HgCd2Te2Se (space group Cmc2_1) by r2SCAN+rVV10 -> compression modulus 45 GPa